Calculated properties

r²SCAN+rVV10 gives CuSeS3 (P1, #1) a formation enthalpy of -0.1 eV/atom.

BLYP predicts that alpha-Li2IrO3 (C2/m) has a formation enthalpy of -1.5 eV/atom.